Simulation summary

Task: estimate the r2SCAN with spin–orbit coupling result for Cu₂ZnSiSe₂S₂ (C2).
Answer: σ/τ (undoped, 900 K) 0.0039 ×10¹⁸ per Ω m s

Q: What does HSE06 with spin–orbit coupling give for Al₂Te₅ (I4/m)?
A: The undoped conductivity σ along lattice vector a divided by scattering time τ at 900 K is 0.00097 ×10¹⁸ per Ω m s and the intrinsic σ/τ along c at 900 K is 0.00037 ×10¹⁸ per Ω m s.

Q: What does HSE06 with spin–orbit coupling give for LaAg₂BiS₄ (P2/m)?
A: The intrinsic conductivity normalised by the scattering time τ along the axis of highest σ at 600 K is 0.00034 ×10¹⁸ per Ω m s, the intrinsic conductivity normalised by the scattering time τ along the axis of highest σ at 900 K is 0.024 ×10¹⁸ per Ω m s, the undoped electrical conductivity over relaxation time along the second principal axis at 600 K is 0.00033 ×10¹⁸ per Ω m s, the undoped electrical conductivity over relaxation time along the second principal axis at 900 K is 0.018 ×10¹⁸ per Ω m s, the electrical conductivity divided by relaxation time (undoped, third-best conducting axis, 600 K) is 0.00014 ×10¹⁸ per Ω m s and the electrical conductivity divided by relaxation time (undoped, third-best conducting axis, 900 K) is 0.0096 ×10¹⁸ per Ω m s.

Task: estimate the r2SCAN with spin–orbit coupling result for CaYAgSe₃ (P2₁/m) (remark: The undoped crystal's own electrons and holes change the coefficient by 10 μV/K or more up to 10¹⁸ per cm³ at 900 K, and the second set's often at heavier doping and lower temperature too. Those values hang on the gap, and on giving electrons and holes the same relaxation time. r2SCAN usually makes a gap too narrow. HSE06 gives these bands a gap of 1.52 eV).
Answer: σ/τ (undoped, 600 K) 0.00017 ×10¹⁸ per Ω m s and σ/τ (undoped, 900 K) 0.0096 ×10¹⁸ per Ω m s

Task: estimate the r2SCAN with spin–orbit coupling result for CuAu-ordered Ga₂SbAs (P-4m2) (remark: The undoped crystal's own electrons and holes change the coefficient by 10 μV/K or more up to 10¹⁹ per cm³ at 600 K and up to 10¹⁹ at 900 K, and the second set's often at heavier doping and lower temperature too. Those values, of which some even have their sign reversed, hang on the gap, and on giving electrons and holes the same relaxation time. r2SCAN usually makes a gap too narrow. HSE06 gives these bands a gap of 0.47 eV).
Answer: σ/τ (undoped, 300 K) 0.030 ×10¹⁸ per Ω m s, σ/τ (undoped, 600 K) 0.37 ×10¹⁸ per Ω m s and σ/τ (undoped, 900 K) 1.3 ×10¹⁸ per Ω m s

Q: What does r2SCAN with spin–orbit coupling give for MgSc2HfN4 (P2/m) (remark: The undoped crystal's own electrons and holes change the coefficient by 10 μV/K or more up to 10¹⁸ per cm³ at 300 K, up to 10²⁰ at 600 K and up to 10²⁰ at 900 K, and the second set's often at heavier doping and lower temperature too. Those values, of which some even have their sign reversed, hang on the gap, and on giving electrons and holes the same relaxation time. r2SCAN usually makes a gap too narrow. HSE06 gives these bands a gap of 0.72 eV)?
A: The electrical conductivity divided by relaxation time (undoped, third-best conducting axis, 300 K) is 0.043 ×10¹⁸ per Ω m s, the electrical conductivity divided by relaxation time (undoped, third-best conducting axis, 600 K) is 0.49 ×10¹⁸ per Ω m s and the electrical conductivity divided by relaxation time (undoped, third-best conducting axis, 900 K) is 1.4 ×10¹⁸ per Ω m s.

Task: estimate the HSE06 with spin–orbit coupling result for Pt5InP (P4/mmm).
Answer: σ/τ (undoped, 300 K) 230 ×10¹⁸ per Ω m s, σ/τ (undoped, 600 K) 230 ×10¹⁸ per Ω m s and σ/τ (undoped, 900 K) 240 ×10¹⁸ per Ω m s

Task: estimate the HSE06 with spin–orbit coupling result for HfCuGe (I4/mmm).
Answer: undoped conductivity σ along lattice vector a divided by scattering time τ at room temperature 470 ×10¹⁸ per Ω m s, undoped conductivity σ along lattice vector a divided by scattering time τ at 600 K 470 ×10¹⁸ per Ω m s, undoped conductivity σ along lattice vector a divided by scattering time τ at 900 K 470 ×10¹⁸ per Ω m s, intrinsic σ/τ along c at room temperature 320 ×10¹⁸ per Ω m s, intrinsic σ/τ along c at 600 K 320 ×10¹⁸ per Ω m s and intrinsic σ/τ along c at 900 K 320 ×10¹⁸ per Ω m s

Task: estimate the r2SCAN with spin–orbit coupling result for magnesium indium selenide (R-3m) (remark: The undoped crystal's own electrons and holes change the coefficient by 10 μV/K or more up to 10¹⁹ per cm³ at 900 K, and the second set's often at heavier doping and lower temperature too. Those values, of which some even have their sign reversed, hang on the gap, and on giving electrons and holes the same relaxation time. r2SCAN usually makes a gap too narrow. HSE06 gives these bands a gap of 1.17 eV).
Answer: undoped conductivity σ along lattice vector a divided by scattering time τ at 600 K 0.0036 ×10¹⁸ per Ω m s, undoped conductivity σ along lattice vector a divided by scattering time τ at 900 K 0.077 ×10¹⁸ per Ω m s, intrinsic σ/τ along c at 600 K 0.0027 ×10¹⁸ per Ω m s and intrinsic σ/τ along c at 900 K 0.057 ×10¹⁸ per Ω m s

Q: What does r2SCAN with spin–orbit coupling give for Zr₃TiS₈ (R-3m) (remark: The undoped crystal's own electrons and holes change the coefficient by 10 μV/K or more up to 10¹⁸ per cm³ at 600 K and up to 10¹⁹ at 900 K, and the second set's often at heavier doping and lower temperature too. Those values hang on the gap, and on giving electrons and holes the same relaxation time. r2SCAN usually makes a gap too narrow. HSE06 gives these bands a gap of 1.28 eV)?
A: The σ/τ (undoped, 600 K) is 0.0057 ×10¹⁸ per Ω m s and the σ/τ (undoped, 900 K) is 0.13 ×10¹⁸ per Ω m s.

Q: What does r2SCAN with spin–orbit coupling give for KCuZrSe₃ (Cmcm) (remark: The undoped crystal's own electrons and holes change the coefficient by 10 μV/K or more up to 10¹⁹ per cm³ at 600 K and up to 10¹⁹ at 900 K, and the second set's often at heavier doping and lower temperature too. Those values hang on the gap, and on giving electrons and holes the same relaxation time. r2SCAN usually makes a gap too narrow. HSE06 gives these bands a gap of 0.96 eV)?
A: The intrinsic σ/τ along c at room temperature is 0.00018 ×10¹⁸ per Ω m s, the intrinsic σ/τ along c at 600 K is 0.052 ×10¹⁸ per Ω m s and the intrinsic σ/τ along c at 900 K is 0.42 ×10¹⁸ per Ω m s.

Q: What does r2SCAN with spin–orbit coupling give for LiBaP (P63/mmc)?
A: The σ/τ (undoped, 900 K) is 0.0030 ×10¹⁸ per Ω m s.

Q: What does r2SCAN with spin–orbit coupling give for BiAlS3 (P21/c)?
A: The intrinsic conductivity normalised by the scattering time τ along the axis of highest σ at 900 K is 8.8e-05 ×10¹⁸ per Ω m s, the undoped electrical conductivity over relaxation time along the second principal axis at 900 K is 7.2e-05 ×10¹⁸ per Ω m s and the electrical conductivity divided by relaxation time (undoped, third-best conducting axis, 900 K) is 4.6e-05 ×10¹⁸ per Ω m s.

Task: estimate the r2SCAN with spin–orbit coupling result for Ag₃SF (R3) (remark: The undoped crystal's own electrons and holes change the coefficient by 10 μV/K or more up to 10¹⁸ per cm³ at 600 K and up to 10¹⁹ at 900 K, and the second set's often at heavier doping and lower temperature too. Those values, of which some even have their sign reversed, hang on the gap, and on giving electrons and holes the same relaxation time. r2SCAN usually makes a gap too narrow. HSE06 gives these bands a gap of 1.43 eV).
Answer: undoped conductivity σ along lattice vector a divided by scattering time τ at 600 K 0.012 ×10¹⁸ per Ω m s, undoped conductivity σ along lattice vector a divided by scattering time τ at 900 K 0.18 ×10¹⁸ per Ω m s, intrinsic σ/τ along c at 600 K 0.012 ×10¹⁸ per Ω m s and intrinsic σ/τ along c at 900 K 0.18 ×10¹⁸ per Ω m s

Task: estimate the r2SCAN with spin–orbit coupling result for Ag2GeSeS2 (Cmc21) (remark: The undoped crystal's own electrons and holes change the coefficient by 10 μV/K or more up to 10¹⁹ per cm³ at 900 K, and the second set's often at heavier doping and lower temperature too. Those values hang on the gap, and on giving electrons and holes the same relaxation time. r2SCAN usually makes a gap too narrow. HSE06 gives these bands a gap of 1.45 eV).
Answer: undoped conductivity σ along lattice vector a divided by scattering time τ at 600 K 0.0023 ×10¹⁸ per Ω m s, undoped conductivity σ along lattice vector a divided by scattering time τ at 900 K 0.051 ×10¹⁸ per Ω m s, conductivity-to-relaxation-time ratio (undoped, b direction, 600 K) 0.0023 ×10¹⁸ per Ω m s, conductivity-to-relaxation-time ratio (undoped, b direction, 900 K) 0.053 ×10¹⁸ per Ω m s, intrinsic σ/τ along c at 600 K 0.0036 ×10¹⁸ per Ω m s and intrinsic σ/τ along c at 900 K 0.087 ×10¹⁸ per Ω m s

Q: What does HSE06 with spin–orbit coupling give for Ti₂TeSe₆ (C2/m)?
A: The intrinsic conductivity normalised by the scattering time τ along the axis of highest σ at room temperature is 0.0026 ×10¹⁸ per Ω m s, the intrinsic conductivity normalised by the scattering time τ along the axis of highest σ at 600 K is 0.25 ×10¹⁸ per Ω m s, the intrinsic conductivity normalised by the scattering time τ along the axis of highest σ at 900 K is 1.5 ×10¹⁸ per Ω m s, the undoped electrical conductivity over relaxation time along the second principal axis at room temperature is 0.0018 ×10¹⁸ per Ω m s, the undoped electrical conductivity over relaxation time along the second principal axis at 600 K is 0.22 ×10¹⁸ per Ω m s and the undoped electrical conductivity over relaxation time along the second principal axis at 900 K is 1.4 ×10¹⁸ per Ω m s.